crystal	symmetry	theory	volume per atom [A^3/atom]
Li3Er3SnS8	R-3m	DFT (r2SCAN)	21